First-principles data

compound, space group, theory, result
yttrium manganese silicide (Y2Mn3Si5), "P4/mnc, tetragonal", DFT (r2SCAN), unit cell volume (40 atoms) 622.0 Å³
BiGeTaO6, "Cc, monoclinic", r²SCAN+rVV10, unit cell volume 416.9 Å³; number of formula units Z 4